| compound | symmetry | system | functional | remark | result | measured |
|---|---|---|---|---|---|---|
| DyLiO2 | Pnma | CB electrons | r2SCAN with spin–orbit coupling | - | maximum PF/τ at 300 K 9.0 ×10¹⁰ W/(m K² s); maximum PF/τ at 600 K 24 ×10¹⁰ W/(m K² s); maximum PF/τ at 900 K 43 ×10¹⁰ W/(m K² s) | - |
| S6Sr2UV | P-1 | - | r2SCAN shifted to the HSE06 gap | - | calculated absorption threshold measured from the band-gap energy 0.31 eV; E_onset (direct absorption, α = 10/μm) 2.05 eV; direct contribution to the absorption coefficient at 589 nm 15 per μm; photovoltaic efficiency limit of a 0.5 μm film from direct optical transitions 20.4 % | - |
| GaNbO4 | C2/m | at 300 K | DFT-r2SCAN | - | κL along a 7.5 W m⁻¹ K⁻¹; κph ∥ b 11 W m⁻¹ K⁻¹; lattice part of the thermal conductivity along c 7.9 W m⁻¹ K⁻¹ | - |
| As2Fr2MnNa | Ibam | - | r2SCAN+rVV10 | - | μ_Mn 3.93 μ_B; μ_As -0.12 μ_B | - |
| c-BN(110) with a cubic lanthanum(100) overlayer | - | - | r2SCAN+rVV10 | this method failed a lab check: work of separation | work of separation (WoS) 1.72 J/m² | - |
| Ag3Ga4InS8 | P4/m | - | DFT-PBEsol | doubtful: the cell and its end members may not have kept one structure | energy relative to the composition-weighted average of InGaS2 and AgGaS2 in their I4/mcm forms 20.22 meV per atom | - |
| MnCo5Ga4 | R-3m | - | DFT-r2SCAN | - | enthalpy of formation -0.2 eV atom⁻¹ | - |
| AgLaO2 | P63/mmc | - | r2SCAN with spin–orbit coupling | - | valence-band spin splitting Δv 0.00 meV; k-linear spin-splitting coefficient of the valence band 0.00 eV Å; spin-orbit-induced spin splitting in the conduction band 0.00 meV; linear spin-splitting coefficient of the conduction band 0.00 eV Å | - |
| CaH2O7P2 | C2/c | S on the O site, site 4e at 0 0.53 0.25 | r2SCAN with HSE06 band edges | further charges may be stable | ZPL (e⁻ capture at q = +1) 6.41 eV; dFC (electron capture, initial charge state +1) 1.20 eV; average phonon energy for electron capture in charge state +1 100 meV; lower-bound estimate of the Huang–Rhys parameter S for electron trapping in charge state +1 12.0; classical barrier for nonradiative electron capture in the +1 charge state 5.63 eV; emission peak energy for radiative electron capture in charge state +1 5.20 eV | - |
| CaU2Si2O10(OH)2·5H2O | P21 | - | r2SCAN shifted to the HSE06 gap | - | n(589 nm) at 4° from the a axis 1.69; n (E ∥ b, λ = 589 nm) 1.70; refractive index approximately perpendicular to (001) at a wavelength of 589 nm 1.75 | - |
| AcAlGaH | P3m1 | - | DFT-HSE06 | - | calculated E_gap 0.3 eV | - |
| interface between silica and 3C-SiC | - | - | r2SCAN with hybrid band edges | a learned potential made the glass; this method failed its lab check | conduction band offset (CBO, barrier for electrons) 3.473 eV; valence band offset (VBO, barrier for holes) 4.136 eV | the interface of SiO2 with SiC (3C): conduction band offset = 3.7 eV (in size), valence band offset = 2.9 eV (SiC's edge is the higher) |
| InLaSe3 | Pnma | on the lattice of LaLuSe3 | DFT-r2SCAN | - | lowest q = 0 optical phonon frequency ν_opt (minus sign if imaginary) 23.20 cm-1; average ε∞ 9.068; directionally averaged long-wavelength refractive index 3.011 | - |
| CoSiSr | P4/nmm | (001) surface plane, top layer Sr, then Si | r2SCAN+rVV10 | - | surface relaxation Δz of the outer Sr atoms (relative to the slab center, outward positive) -0.07 Å | - |
| Cl6IrK2Na | I4/m | - | r2SCAN+rVV10 | - | average electron effective mass 1.10 mₑ | - |
| Ba2H6Ru | Fm-3m | - | WC | - | lowest q = 0 optical phonon frequency ν_opt (minus sign if imaginary) 100.6 cm-1 | - |
| Ag7Sc | Fm-3m | - | DFT-r2SCAN | - | bare intraband plasma frequency ħω_p 4.24 eV; first (lowest) plasmon energy 3.88 eV; width of the transparency window above the plasmon 0.00 eV; LSPR quality factor −ε′/ε″ (λ = 633 nm) 0.58; solar-weighted absorptance of an optically thick sample 29 %; visible transmittance T_vis at a film thickness of 10 nm 21 % | - |
| Cu5Zn | C2/m | - | DFT-r2SCAN | - | Cu 3d partial density of states at the Fermi level per eV per Cu atom 0.090; Zn 3d partial density of states at the Fermi level per eV per Zn atom 0.008 | - |
| CdPb2SnTe4 | R3m | (11-20) surface plane, 6.7 Å film | HISS | doubtful: it includes the strain energy of another functional's geometry | surface energy σ 0.3 J/m² | - |
| Al9CaMn2 | P6/mmm | - | DFT-r2SCAN | metallic, and in good metals electrons carry most of the heat | Pugh's ductility index (B/G) 1.23; vl 6.98 km/s; shear wave velocity 4.36 km/s; vm 4.80 km/s; Debye temperature (ΘD) 562 K; κ_min 1.3 W m⁻¹ K⁻¹ | - |
| BiMgO3 | R3 | at 600 K | DFT-r2SCAN | - | lattice heat conductivity 2.0 W m⁻¹ K⁻¹; lattice thermal conductivity κ_pure of isotopically pure material 2.0 W m⁻¹ K⁻¹; phonon thermal conductivity κph in grains of size 100 nm 1.6 W m⁻¹ K⁻¹; lattice contribution to the thermal diffusivity 0.64 mm²/s; ρc_v 3.10 MJ/(m³ K); heat-capacity-weighted anharmonic phonon linewidth as a percentage of frequency 7.1 | - |
| Cl6ErK2Na | P21/c | - | r2SCAN+rVV10 shifted to the HSE06 gap | 4f levels left out | E_onset (direct absorption, α = 1/μm) 7.13 eV; calculated absorption threshold measured from the band-gap energy 0.03 eV; E_onset (direct absorption, α = 10/μm) 7.20 eV; direct contribution to the absorption coefficient at 589 nm 0.00 per μm; photovoltaic efficiency limit of a 0.5 μm film from direct optical transitions 0.0 % | - |
| MoS2 | R-3m | - | GFN1-xTB (tight binding) | doubtful: it relaxed to a cell whose proportions differ from the given one's by over 8% | calculated E_gap 0.0 eV | - |
| CoFe5 | P-3m1 | - | WC | doubtful: the cells may be in different spin or electronic states, so their differences needn't come from the stated change | electronic DOS in a window of about ±0.4 eV centered on the Fermi energy 1.418 states/eV per atom | - |
| Ga2Se5 | I4/m | - | PET-MAD-S 1.6 (machine-learned potential) | - | B0 25 GPa | - |
| Ge11SiSn4 | P3m1 | Sb on the Sn site (site 3 of 4), 1 in 12 | DFT-r2SCAN | - | lattice parameter a 4.154 Å; c-axis lattice parameter 27.51 Å; doped-site bond distance d_avg, averaged over the 4 nearest neighbours 2.653 Å; ΔV/V (per-atom volumes) 0.327 % | - |
| In3Na4NiO8 | R-3m | - | r2SCAN+U | - | magnetization 0.062 T; spin polarisation at the Fermi level 100 % | - |
| Cu4ZnFeGe2S8 | Amm2 | - | DFT-r2SCAN | - | volume per atom 18 Å^3/atom | - |
| willemite-type GeO4Zn2 | - | on the r2SCAN structure | HISS | - | calculated min. direct gap 5.09 eV | band gap = 4.68 eV |
| KAuNpTe3 | Cmcm | 237Np Mössbauer spectrum | r2SCAN+rVV10 | - | isomeric shift of Np referred to NpAl2 10 mm/s | - |
| Au5Ba5Sr | C2/m | - | DFT-r2SCAN | - | second-order elastic constant C46 -0.1 GPa | - |
| Cs4Na2Li2Te3Se | Fmm2 | - | r2SCAN+D3(BJ) | - | average ε∞ 4.018; directionally averaged long-wavelength refractive index 2.004 | - |